With DFT-r2SCAN, we obtain for CrFeRh2 (Pmmm) an elastic constant C11 of 365 GPa, an elastic constant C12 of 174 GPa, an elastic constant C13 of 58.2 GPa, an elastic constant C22 of 311 GPa, an elastic constant C23 of 167 GPa and an elastic constant C33 of 371 GPa. Calculations on Y₆Mg₂₃Ge (Fm-3m, No. 225) with DFT-r2SCAN yield a bulk modulus B of 44 GPa.